Computed values

[r2SCAN+rVV10] Cs2Se6Y2Zr (space group C2/m): elastic constant (C11) = 72.8 GPa, elastic constant (C12) = 20.2 GPa, elastic constant (C13) = 15.7 GPa, elastic constant (C22) = 75.4 GPa, elastic constant (C23) = 16.5 GPa, elastic constant (C33) = 57.7 GPa
[r2SCAN+rVV10] β-TeI (space group C2/m): distance to the next valence band = 0.13 eV
[r²SCAN] Ta2V2Mo3 (space group C2/m): elastic constant (C46) = -12.3 GPa
[optB88-vdW] CTa2Zr (space group P6_3/mmc), in the unit cell of ZrW2C: density of states within about 0.2 eV of the Fermi level = 0.850 states/eV per atom